{"formula": "Ga4In2Ca3", "sg": "P3m1, no. 156", "xc": "DFT-r2SCAN", "unit cell volume [Å³]": 415.4, "number of formula units Z": 2, "volume per atom [Å³]": 23.08}
{"formula": "Ti6Ge5", "sg": "Ibam", "xc": "DFT-r2SCAN", "volume of the unit cell (44 atoms) [Å³]": 698.3, "volume per atom [Å³]": 15.87}